- AgYTeS in R-3m, #166: r²SCAN+rVV10 compression modulus 66 GPa
- Al3Ni2Sr in P6/mmm, #191: GGA-PBEsol compression modulus 94 GPa
- ScCoSr2AsO3 in P4/nmm, #129: r²SCAN compression modulus 101 GPa
- Co2RhNb in P4/mmm, #123: GGA-PBEsol compression modulus 268 GPa
- AgSr6N in C2/m, #12: r²SCAN+rVV10 compression modulus 19 GPa
- Pt4Ti2HfSb4 in I-42m, #121: GGA-PBEsol compression modulus 132 GPa
- MnB in I41/amd: r²SCAN compression modulus 250 GPa
- Zn2Mg2SrBaP4 in P2_1/m, #11: r²SCAN+rVV10 compression modulus 64 GPa
- MnSnF4 in P-1: r²SCAN+U compression modulus 25 GPa
- Fe4VTi5 in P4/mmm, #123: r²SCAN compression modulus 177 GPa
- Al4AuY5 in P4/mmm, #123: r²SCAN compression modulus 70 GPa
- ZnRuBa2N in P4/mmm, #123: SevenNet-l3i5 (machine-learned potential) (remark: doubtful: it relaxed to a cell whose proportions differ from the given one's by over 8%) compression modulus 53 GPa
- LaFe4Sb12 in Im-3: r²SCANh compression modulus 64 GPa [experiment: bulk modulus = 89 GPa (skutterudite, 298 K, 99% dense)]
- AlAg2Zn2 in I4/mmm, #139: GGA-PBEsol compression modulus 102 GPa
- Zn2PtSrSi in I4mm, #107: PET-OMAD-S (machine-learned potential) compression modulus 83 GPa
- Nb3VB7 in Cmcm: r²SCAN compression modulus 284 GPa